When NiZnSb [F-43m] is calculated with PBEsol, the conventional cell volume is 200.8 Å³ and the number of formula units Z is 4.